Computed values

Nb4Ru8LiIn3 in Pm-3m
functional: GGA-PBEsol
volume of the conventional unit cell (16 atoms): 244.0 Å³
volume per atom: 15.25 Å³

Ag2Fe2TeS3 in C2
functional: MACE-MPA-0 (machine-learned potential)
remark: not the ground state
volume of the conventional unit cell: 346.4 Å³
number of formula units Z: 2

cubic sodium magnesium hydride
functional: r2SCAN meta-GGA
volume of the conventional unit cell (Z = 1): 56.05 Å³

MgBe2As2 in P-3m1
functional: PET-OMat-S (machine-learned potential)
volume of the conventional unit cell (5 atoms): 80.58 Å³
volume per atom: 16.12 Å³

In3AlGa2P3Sb3 in P31c
functional: r2SCAN meta-GGA
volume of the conventional unit cell: 655.8 Å³
number of formula units Z: 2

CaMg3Au4 in P4/mmm
functional: BEEF-vdW
volume of the conventional unit cell (Z = 1): 161.8 Å³
volume per atom: 20.23 Å³

lithium indium oxide (LiInO2) in R-3m
functional: MACE-MPA-0 (machine-learned potential)
volume of the conventional unit cell (hexagonal axes): 135.7 Å³
number of atoms in the cell: 12

rock-salt HgTe in Fm-3m
functional: PET-OMAD-S (machine-learned potential)
volume of the conventional unit cell (Z = 4): 215.9 Å³
volume per atom: 26.99 Å³

Li2Y2PaS6 in C2/m
functional: r2SCAN meta-GGA
volume of the conventional unit cell (22 atoms): 504.5 Å³
volume per atom: 22.93 Å³

V2GaCl6 in C2/m
functional: rev-vdW-DF2
volume of the conventional unit cell (Z = 2): 413.2 Å³

K2PdC2 in P-3m1
functional: r2SCAN meta-GGA
volume of the conventional unit cell (5 atoms): 119.1 Å³

PtSiGe in Pmn2_1
functional: TPSS
volume of the conventional unit cell: 101.3 Å³
number of formula units Z: 2
volume per atom: 16.88 Å³